formula & space group & system & method & density of states within about 0.2 eV of the Fermi level [states/eV per atom] \\
\hline
orthorhombic ZnAuSr & Imma, #74 & - & HISS+SOC & 0.470 \\
ZrCd & P4/nmm & (001) surface, 8.9 Å film & PBEsol & 1.353 \\